## Ba₂Ga₇Sn intermetallic (P4̄m2)
r2SCAN meta-GGA results
TCR at 300 K: 0.35 % per K
77 K resistivity: 3.6 μΩ·cm
8 nm wire resistivity at 300 K along the best of three axes: 30 μΩ·cm
current-weighted carrier mean free path ℓ (300 K): 11 nm
Drude relaxation time at 300 K: 10 fs
Wiedemann–Franz estimate of κe at T = 300 K: 40 W m-1 K-1

## terbium aluminum germanide (TbAl₂Ge₂) (P3̄m1)
r2SCAN meta-GGA results
TCR at 300 K: 0.36 % per K
77 K resistivity: 3.1 μΩ·cm
8 nm wire resistivity at 300 K along the best of three axes: 23 μΩ·cm
current-weighted carrier mean free path ℓ (300 K): 9.9 nm
Drude relaxation time at 300 K: 12 fs
Wiedemann–Franz estimate of κe at T = 300 K: 40 W m-1 K-1

## B2 HfRu
r2SCAN meta-GGA results
TCR at 300 K: 0.37 % per K
77 K resistivity: 0.76 μΩ·cm
8 nm wire resistivity at 300 K along the best of three axes: 37 μΩ·cm
current-weighted carrier mean free path ℓ (300 K): 52 nm
Drude relaxation time at 300 K: 50 fs
Wiedemann–Franz estimate of κe at T = 300 K: 130 W m-1 K-1

## B2 AuMg (Pm3̄m)
PBEsol + SOC results
TCR at 300 K: 0.34 % per K
77 K resistivity: 1.6 μΩ·cm
8 nm wire resistivity at 300 K along the best of three axes: 16 μΩ·cm
current-weighted carrier mean free path ℓ (300 K): 14 nm
Drude relaxation time at 300 K: 9.5 fs
Wiedemann–Franz estimate of κe at T = 300 K: 100 W m-1 K-1